thallium(I) hexafluoroarsenate [R-3]
functional: r²SCAN+rVV10+SOC
cell volume V (hexagonal axes): 345.7 Å³
number of formula units Z: 3

Cs2Rb2Na4SeS3 [I4mm]
functional: PBEsol
cell volume V (24 atoms): 698.7 Å³

tripotassium hexafluorogallate [Fm-3m]
functional: r²SCAN+rVV10
cell volume V (Z = 4): 644.4 Å³

CuGaMg2Se4 [I-42m]
functional: HSEsol
cell volume V (Z = 2): 377.9 Å³

Ga8Ni3Zr3 [C2/m]
functional: r2SCAN
cell volume V (Z = 2): 433.7 Å³

Zn6S2Se3Te [Pm]
functional: r2SCAN
cell volume V (12 atoms): 270.5 Å³
volume per atom: 22.54 Å³

Ba2Rh2Zn [R-3m]
functional: SevenNet-0 (machine-learned potential)
remark: doubtful: it relaxed to a cell whose proportions differ from the given one's by over 8%
cell volume V (hexagonal axes, Z = 3): 544.5 Å³

Ta3NbRu4 [I4/mmm]
functional: SevenNet-l3i5 (machine-learned potential)
cell volume V: 257.7 Å³
number of atoms in the cell: 16

C6NbTa4V [P3m1]
functional: rMS-RPBEl
cell volume V (Z = 1): 129.4 Å³

L12 TiPd3 [Pm-3m]
functional: LDA
cell volume V (4 atoms): 56.48 Å³

BiZr3 [I-4]
functional: r2SCAN
cell volume V (32 atoms): 772.8 Å³
volume per atom: 24.15 Å³

NO2Ti6 [P42/mnm]
functional: HSE12s
cell volume V (18 atoms): 214.7 Å³
volume per atom: 11.93 Å³

potassium aurate(III) [Pmna]
functional: r2SCAN
cell volume V (8 atoms): 130.0 Å³

AlSiY [Cmcm]
functional: SevenNet-l3i5 (machine-learned potential)
cell volume V (12 atoms): 236.5 Å³

CuK2NbS4 [Fddd]
functional: vdW-DF3-opt2
cell volume V (64 atoms): 1619 Å³

Al2Cr3LiO8 [R3m]
functional: r²SCAN+U
cell volume V (hexagonal axes, Z = 3): 403.6 Å³

stishovite (silicon dioxide)
functional: LDA
cell volume V (Z = 2): 46.32 Å³

Sc2InGaN4 [R-3m]
functional: PET-OMat-S+D3(BJ) (machine-learned potential)
cell volume V (hexagonal axes): 268.2 Å³
number of atoms in the cell: 24
volume per atom: 11.17 Å³

yttrium(III) chloride [C2/m]
functional: r²SCAN+D3(BJ)
cell volume V: 479.0 Å³
number of atoms in the cell: 16
volume per atom: 29.94 Å³

Al3MoTi2 [Cmmm]
functional: EAM (force field)
cell volume V (12 atoms): 209.5 Å³

Fr2H6K3Rb [Cm]
functional: r2SCAN
cell volume V: 650.2 Å³
number of formula units Z: 2
volume per atom: 27.09 Å³

InNi6Y12 [Im-3]
functional: PBE
cell volume V (Z = 2): 919.2 Å³

Bi2MnO6 [P42/mnm]
functional: r²SCAN+U
cell volume V (Z = 2): 234.7 Å³

2H-tin(IV) sulfide
functional: SCAN+rVV10
cell volume V: 69.18 Å³
number of formula units Z: 1
volume per atom: 23.06 Å³

Ta3SbS10 [Pmm2]
functional: SevenNet-l3i5 (machine-learned potential)
remark: doubtful: it relaxed to a cell whose proportions differ from the given one's by over 8%
cell volume V (14 atoms): 369.1 Å³

Cl6TiY [Fm-3m]
functional: PBEsol
cell volume V: 989.6 Å³
number of atoms in the cell: 32

Pd2PtZr [P4/mmm]
functional: r2SCAN
cell volume V (4 atoms): 64.27 Å³

NbO6Ti2 [C222]
functional: MACE-MPA-0 (machine-learned potential)
cell volume V: 390.7 Å³
number of formula units Z: 2

CuGeMn6N2 [P4/mmm]
functional: r2SCAN
cell volume V: 125.1 Å³
number of formula units Z: 1
volume per atom: 12.51 Å³

Al2B6Sc [P6/mmm]
functional: r2SCAN
cell volume V (Z = 1): 80.10 Å³
volume per atom: 8.900 Å³

GaIn5Y6 [Cmmm]
functional: PET-OMat-S (machine-learned potential)
cell volume V (Z = 2): 624.9 Å³
volume per atom: 26.04 Å³

B5ScY2 [Cmcm]
functional: PBE
cell volume V: 398.1 Å³
number of atoms in the cell: 32